First-principles data

4H-strontium manganite (P63/mmc, No. 194); CHGNet 0.3.0 (machine-learned potential) (remark: not the ground state); unit-cell volume: 245.7 Å³; number of formula units Z: 4
CsRbTl2Cl6 (F-43m, No. 216); PBEsol; unit-cell volume: 1335 Å³; number of atoms in the cell: 40
Co2O(PO4) (C2/c, No. 15); r2SCAN+U; unit-cell volume: 345.3 Å³; number of formula units Z: 4
In5P2As3 (R3m, No. 160); MACE-MPA-0+D3(BJ) (machine-learned potential); unit-cell volume (hexagonal axes): 826.8 Å³; number of formula units Z: 3
LaAlTe3 (I-4m2, No. 119); PET-OMat-S+D3(BJ) (machine-learned potential); unit-cell volume: 362.5 Å³; number of atoms in the cell: 10; volume per atom: 36.25 Å³
CsCO (I4/mmm, No. 139); PBEsol; unit-cell volume (12 atoms): 249.9 Å³; volume per atom: 20.82 Å³
indium vanadate (InVO4) (I41/amd, No. 141); HSE06; unit-cell volume: 292.9 Å³; number of atoms in the cell: 24
Tl3Pb (P63/mmc); LDA; unit-cell volume (8 atoms): 219.7 Å³; volume per atom: 27.46 Å³